First-principles data

When tetragonal Al1 C1 In1 Sc2 in P4/mmm is calculated with HSE06, the calculated bandgap energy is 0.00 eV. Experimentally, Ba3 O9 Ta2 Zn1 (P-3m1) has a density of 7.944 g/cm³ (perovskite, theoretical density from lattice constants). When trigonal Ba3 O9 Ta2 Zn1 in P-3m1 is calculated with r2SCAN, the shear modulus G is 73.6 GPa, the Young's modulus is 190 GPa, the Poisson's ratio is 0.29, the calculated density is 7.92 g/cc, the B is 152 GPa and the A_U is 0.61. We ran r2SCAN+rVV10 on the (10-17) surface of Ba4CaS5 in R-3m (ending in half a plane of S over Ba, S, Ba, S and Ca) and found that its energy of occupied surface states above the valence band maximum is 0.42 eV and its mean tensile surface stress (τ_11 + τ_22)/2 is 0.5 N/m. We ran r2SCAN on tetragonal Ba2 Co1 Zn4 in I4/mmm and found that its Weiss temperature is -281 K. When monoclinic Dy1 Se4 U1 in C2/m is calculated with r2SCAN+rVV10, the in-plane conduction-band effective mass is 5.5 mₑ, the conduction-band density-of-states effective mass is 6.5 mₑ, the effective density of states at the conduction band edge at 300 K is 4.2e+20 per cm³, the splitting between the lowest CB and the next like-spin CB is 0.03 eV, the effective mass of a hole (m*_h) is 1.1 mₑ and the m_h* (∥ layers) is 0.85 mₑ. We ran r2SCAN on tetragonal As3 La2 Pd1 Rh4 in P-4m2 and found that its average QTAIM atomic volume of La is 20.4 Å3, its average QTAIM atomic volume of Rh is 18.5 Å3, its average QTAIM atomic volume of Pd is 17.4 Å3 and its average QTAIM atomic volume of As is 17.9 Å3. When a Mn_Mg center in monoclinic Ca5 Mg1 Te6 in C2/m (at the defect's most favorable μ limit) is calculated with r2SCAN+rVV10 with HSE06 band edges, the E_form at the VBM (q = -1) is 2.62 eV and the E_form at the VBM (q = -2) is 5.74 eV. We ran r2SCAN+rVV10 on triclinic C13H5Cl4N2S in P-1 and found that its first-order pressure coefficient of the electronic gap is -68.2 meV/GPa, its calculated band gap volume deformation potential is 0.82 eV, its calculated V(∂E_g^dir/∂V) is 1.29 eV, its logarithmic volume derivative of the magnetic moment is 0.26 and its B is 12.1 GPa.